First-principles data

We ran DFT-r2SCAN on YMg4Cu2 [Cmmm, No. 65] and found that its unit cell volume (14 atoms) is 283.6 Å³.

We ran DFT-HSE06 on K3NaO2 [P-3m1] and found that its unit cell volume is 330.4 Å³ and its number of atoms in the cell is 12.